RbGdBeS₃ (Cmcm) by r2SCAN+rVV10 -> hole mass along the a-axis 0.40 m0, mh* along b 6.1 m0, mh* (∥ c) 13 m0
ScCuGe (P6̄2m) by r2SCAN + spin-orbit coupling (remark: The undoped crystal's own electrons and holes change the coefficient by 10 μV/K or more up to 10²¹ per cm³ at 300 K, up to 10²¹ at 600 K and up to 10²¹ at 900 K, and the second set's often at heavier doping and lower temperature too. Those values, of which some even have their sign reversed, hang on the overlap, and on giving electrons and holes the same relaxation time. r2SCAN can close a real gap. HSE06 gives these bands no gap) -> intrinsic electrical conductivity divided by the relaxation time at 300 K 69 ×10¹⁸ per Ω m s, intrinsic electrical conductivity divided by the relaxation time at 600 K 69 ×10¹⁸ per Ω m s, intrinsic electrical conductivity divided by the relaxation time at 900 K 71 ×10¹⁸ per Ω m s
(101̄1) Sr₆CaSn(BO₃)₆ surface (R3̄), terminated by O over B, from the bulk band edges by HSE06 hybrid DFT -> CBM depth below vacuum 1.66 eV
V₃As₂ (P4/m) by r2SCAN meta-GGA -> ε2 at 0.5 eV excluding the intraband (Drude) term 50, ε2 at 0.75 eV excluding the intraband (Drude) term 38, ε2 at 1 eV excluding the intraband (Drude) term 31, ε2 at 1.25 eV excluding the intraband (Drude) term 26, ε2 at 1.5 eV excluding the intraband (Drude) term 23, ε2 at 2 eV excluding the intraband (Drude) term 19
C₁₀H₁₀O₂S₂ (P2₁) by r2SCAN+rVV10 -> calculated smallest direct gap 3.68 eV
BaIrGa₃ (Imma) by r2SCAN meta-GGA -> shortest Ir–Ga distance 2.46 Å, shortest Ba–Ga distance 3.39 Å
rocksalt YN by PBE0 -> lattice parameter along the a axis 4.883 Å; vs experimental value: a = 4.877 Å (NaCl type, 296 K)
PdGeSe₄ (P2/m) by HSE06+D3(BJ) -> density of states within about 0.2 eV of the Fermi energy 0.071 states/eV per atom, VRH shear modulus G 28.37 GPa, Hill-averaged Young's modulus 70.12 GPa, VRH Poisson's ratio 0.236
Hf₃Si₂ (P4/mbm) by RPBE -> volume 18.5 Å3/atom
Zr₂TiS₄Se₂ (P3m1) by AK13 -> hole effective mass (harmonic mean over directions) 0.408 m0
NaOsCl₆ (P4₂/m) by r2SCAN+rVV10 -> Os-site μ_spin magnitude (incl. SOC) 1.57 μB
cubic Sc2O3 (Ia-3), Al on Sc's site next to N on O's site by r2SCAN meta-GGA -> pairing energy ((Al_Sc–N_O)⁴⁺ formed from Al_Sc⁰ + N_O⁴⁺, positive means attraction) 0.66 eV, pairing energy ((Al_Sc–N_O)²⁺ formed from Al_Sc⁰ + N_O²⁺, positive means attraction) 0.56 eV, pairing energy ((Al_Sc–N_O)⁰ formed from Al_Sc⁰ + N_O⁰, positive means attraction) 0.13 eV, pairing energy ((Al_Sc–N_O)⁻ formed from Al_Sc⁰ + N_O⁻, positive means attraction) -0.14 eV
SrBi₂F₁₁ (Ibam) by r2SCAN meta-GGA -> Bi quadrupolar coupling magnitude 282 MHz, highest-frequency Bi NQR line 46.9 MHz
Mg₂Ni₃Si Laves phase by r2SCAN meta-GGA -> Ni 3d partial density of states at the Fermi level per eV per Ni atom 0.46, Si 3p partial density of states at the Fermi level per eV per Si atom 0.37
ordered Sc₀.₂₅Ga₀.₃₇₅Al₀.₃₇₅N (Pm), neutral N vacancy (V_N) (next to 1 Al and 3 Sc), 32-atom cell by TASK -> calculated E_LUMO − E_HOMO 0.934 eV
BaRhPuS₃ (Cmcm) by r2SCAN meta-GGA -> average Bader volume of Ba 25.7 Å^3, average Bader volume of Rh 18.4 Å^3, average Bader volume of Pu 18.6 Å^3, average Bader volume of S 25.2 Å^3
Mn3(PO4)2 (P21/c) by r2SCAN+U -> C11 143 GPa, C12 57.9 GPa, C13 73.4 GPa, C22 168 GPa, C23 65.3 GPa, C33 133 GPa
CsReO4 (R3) by PBE0 (remark: without LO-TO splitting) -> highest optical phonon frequency at Γ 1035 cm-1
2H-MoS₂, C–vacancy complex (C_S–V_S) by r2SCAN meta-GGA -> pairing energy ((C_S–V_S)⁰ formed from C_S⁰ + V_S⁰, positive means attraction) 1.24 eV, pairing energy ((C_S–V_S)⁻ formed from C_S⁻ + V_S⁰, positive means attraction) 1.00 eV, pairing energy ((C_S–V_S)²⁻ formed from C_S⁻ + V_S⁻, positive means attraction) 0.52 eV
Ti₂CoGe₂ (C2/m) by r2SCAN meta-GGA -> shear elastic modulus 70.4 GPa, elastic modulus (E) 184 GPa, Poisson ratio 0.30, crystallographic density Dx 6.79 g cm⁻³, bulk modulus under hydrostatic loading 156 GPa, elastic anisotropy (universal index) 0.19
VCu₂Zn (P4/mmm) by MACE-MPA-0 (machine-learned potential) (remark: without LO-TO splitting) -> highest optical phonon frequency at Γ 244 cm-1
MnPd5Zn6 (Immm) by r2SCAN meta-GGA -> magnetic moment per atom 0.31 μB per atom
ZrZnAl (Imma) by r2SCAN meta-GGA -> C44 80.0 GPa, C55 79.9 GPa, C66 92.5 GPa
TbOsB₂ (Pnma) by r2SCAN meta-GGA -> shear elastic modulus 135 GPa, elastic modulus (E) 335 GPa